First-principles data

A neutral Nb vacancy in Ta3Nb2VC6 (C2/m) (36-atom cell, from the pure elements) was studied in HSE06 hybrid DFT (remark: doubtful: it includes the strain energy of another functional's geometry), where its E_form equals 4.49 eV.
V_B^0 (site 2 of 2) in In2BAs3 (P3m1, no. 156) (48-atom supercell, elemental reference states) was studied in r2SCAN meta-GGA (remark: doubtful), where its E_form equals -0.54 eV.
A neutral Rh vacancy in ZrRhNiIn (F-43m) (32-atom cell, from the pure elements) was studied in r2SCAN+rVV10+SOC, where its E_form equals 1.30 eV.
Sn_S^0 (3-fold site) in a sheet of tin sesquisulfide (Sn2S3) (30-atom supercell, S-rich conditions) was studied in TPSS (remark: doubtful: it includes the strain energy of another functional's geometry), where its E_form equals 2.91 eV.
Pb_i^0 in Pb6SSe3Te2 (C2/m, no. 12) (36-atom supercell, elemental reference states) was studied in r2SCAN+rVV10 (remark: doubtful), where its E_form equals 2.35 eV.
Within r2SCAN+rVV10, Cu_Pd^0 (next to 11 Cu and 1 Pd) in Cu13Pd3 (Amm2, no. 38) (32-atom supercell, Pd-rich conditions) is found to have an E_form of 0.47 eV.
V_O^0 (next to 1 Nb and 1 Ta) in ordered SrTa0.5Nb0.5O3 (P4/mmm, no. 123) (30-atom supercell, elemental reference states) was studied in MACE-MPA-0 (machine-learned potential), where its E_form equals 5.43 eV.
Within r2SCAN meta-GGA, a neutral Pt vacancy in Pt3In5 (C2/m) (Pt-rich) is found to have an E_form of 0.16 eV.
Al_i^0 in ordered Sr0.5Ca0.5Al2O4 (Imm2, no. 44) (42-atom supercell, elemental reference states) was studied in r2SCAN meta-GGA, where its E_form equals 4.31 eV.
Within r2SCAN meta-GGA, V_Ga^0 (site 1 of 3) in AlGa5N6 (C222, no. 21) (24-atom supercell, elemental reference states) (remark: doubtful: the cell, or its vacuum, may be too small for this result) is found to have an E_form of 7.10 eV.
Within r2SCAN+rVV10, V_Cu^0 in Cu3AsTe4 (I-42m, no. 121) (at the Cu-rich extreme) is found to have an E_form of 0.34 eV.
Ti_Mo^0 in MoTi2Si2 (P4/mbm, no. 127) (40-atom supercell, elemental reference states) was studied in PET-OMat-S (machine-learned potential), where its E_form equals -0.22 eV.
A neutral Ta vacancy (site 1 of 3) in Ta4NbV3C8 (Pmm2) (32-atom cell, from the pure elements) was studied in SOGGA (remark: doubtful: it includes the strain energy of another functional's geometry), where its E_form equals 5.31 eV.
Within r2SCAN+rVV10, a neutral Se vacancy in Li2Mo3Se3S (P1) (Se-rich) is found to have an E_form of 3.61 eV.
Within r2SCAN meta-GGA, a neutral Ta vacancy (site 1 of 2) in Ta3Mo (Immm) (36-atom cell, Ta-rich) (remark: doubtful) is found to have an E_form of 4.51 eV.
Within GAM, a neutral Pd vacancy (next to 4 Se and 2 Sn) in Pd2SnSe3 (P-3) (36-atom cell, from the pure elements) (remark: doubtful: it includes the strain energy of another functional's geometry) is found to have an E_form of 0.04 eV.
Hg_Tl^0 in Hg3Tl2Se4 (C2/c, no. 15) (36-atom supercell, elemental reference states) was studied in BEEF-vdW (remark: doubtful: it includes the strain energy of another functional's geometry), where its E_form equals 1.37 eV.
V_Zn^0 in gunningite (H2ZnSO5) (36-atom supercell, elemental reference states) was studied in PET-OMat-S+D3(BJ) (machine-learned potential), where its E_form equals 6.22 eV.
V_Pt^0 (8-fold site) in Pt5Nb4Ge5 (C2, no. 5) (28-atom supercell, elemental reference states) was studied in r2SCAN-L (remark: doubtful: it includes the strain energy of another functional's geometry), where its E_form equals 2.55 eV.
Within OFR2, C_i^0 in Hf2CN (R3m, no. 160) (28-atom supercell, elemental reference states) (remark: doubtful: it includes the strain energy of another functional's geometry) is found to have an E_form of 1.07 eV.
Ru_Al^0 (next to 6 Al, 4 Cu and 4 Ru) in Al5CuCo2Ru2 (P4/mmm, no. 123) (40-atom supercell, elemental reference states) was studied in r2SCAN meta-GGA, where its E_form equals 2.09 eV.
V_C^0 (next to 6 Hf) in NbHf2TiC4 (R3m, no. 160) (32-atom supercell, elemental reference states) was studied in HSE06 hybrid DFT (remark: doubtful: it includes the strain energy of another functional's geometry), where its E_form equals 1.40 eV.
Within r2SCAN meta-GGA, V_N^0 in TaSc4N5 (I4/m, no. 87) (at the N-rich extreme) is found to have an E_form of 4.21 eV.
Within r2SCAN meta-GGA, P_C^0 (site 2 of 2) in Ti5C3P2 (R-3m, no. 166) (40-atom supercell, elemental reference states) is found to have an E_form of 0.69 eV.